CaY3Te4 [Pm-3m]; r²SCAN; volume of the conventional unit cell: 238.3 Å³; number of formula units Z: 1
WReS3Se [P3m1]; optB88-vdW; volume of the conventional unit cell (Z = 1): 112.7 Å³; volume per atom: 18.78 Å³
NbWS2Te2 [P3m1]; DFT-LDA; unit cell volume (Z = 1): 126.3 Å³
Tl2SnS3 [C2/m]; BEEF-vdW; conventional cell volume: 731.0 Å³; number of atoms in the cell: 24
L10 TiGa; MACE-MPA-0 (machine-learned potential); cell volume: 31.42 Å³; number of formula units Z: 1
Ga3P2As [Pmm2]; r²SCAN; unit cell volume (12 atoms): 252.5 Å³
TiPtS3Se [P3m1]; rVV10; conventional cell volume: 121.3 Å³; number of atoms in the cell: 6
BaTaAs2 [P63/mmc]; r²SCAN; conventional cell volume: 194.9 Å³; number of formula units Z: 2; volume per atom: 24.36 Å³
Cr7Sn [Pm-3]; DFT-LDA; conventional cell volume (8 atoms): 96.84 Å³
Pb6Cu2Sn2Se9 [C2/m]; r²SCAN; volume of the conventional unit cell (Z = 2): 1026 Å³; volume per atom: 27.00 Å³
Nb2AlC [R3m]; SCAN; volume of the unit cell (hexagonal axes): 173.2 Å³; number of formula units Z: 3
BeInAlTe2Se2 [C2]; r²SCAN; unit-cell volume: 387.1 Å³; number of formula units Z: 2; volume per atom: 27.65 Å³
C13H8N2O5 [P-1]; r2SCAN+rVV10; unit cell volume: 549.4 Å³; number of formula units Z: 2; volume per atom: 9.810 Å³
Zr2TeSe [P-1]; PET-OMat-S (machine-learned potential); cell volume: 179.0 Å³; number of formula units Z: 2
Hg8S3Se3Te2 [P3m1]; r2SCAN+D3(BJ)-ATM; cell volume: 467.9 Å³; number of formula units Z: 1
AgMn2InSe4 [I-4]; r2SCAN+rVV10; unit cell volume (16 atoms): 415.2 Å³